formula	space group	method	result
Mg₄SSe₃	Pm3̄m	PBEsol	volume of the conventional unit cell 156.1 Å³; number of atoms in the cell 8; volume per atom 19.51 Å³
SrCdSn2O6	R3	LDA	volume of the conventional unit cell (hexagonal axes, Z = 3) 398.2 Å³
BaSeS₂	P4̄2₁m	r²SCAN+rVV10	volume of the conventional unit cell 203.2 Å³; number of atoms in the cell 8
MgReN₃ (magnesium rhenium nitride)	P2₁	r2SCAN	volume of the conventional unit cell (Z = 2) 176.7 Å³
Rb₂RuI₆ (rubidium ruthenium iodide)	Fm3̄m	PBEsol	volume of the conventional unit cell (36 atoms) 1343 Å³
Zr-In-Al compound Zr₂InAl	P4/mmm	PBEsol	volume of the conventional unit cell (4 atoms) 80.03 Å³
wurtzite BeTe	P63mc	PBEsol	volume of the conventional unit cell 88.35 Å³; number of atoms in the cell 4; volume per atom 22.09 Å³
Cs-K-In-Pb compound CsKIn₂Pb₂	P4mm	PBEsol	volume of the conventional unit cell 221.3 Å³; number of formula units Z 1
CdZn5Se6	P3m1	LDA	volume of the conventional unit cell 272.5 Å³; number of formula units Z 1
Ag₆SiSb	Pmm2	PBEsol	volume of the conventional unit cell 139.1 Å³; number of atoms in the cell 8
Y-Sc compound Y₃Sc₅	Pmm2	r2SCAN	volume of the conventional unit cell 224.6 Å³; number of atoms in the cell 8; volume per atom 28.07 Å³
Ag15Cd8SnGe8BSe31	P1	HSEsol	volume of the conventional unit cell 1631 Å³; number of formula units Z 1; volume per atom 25.49 Å³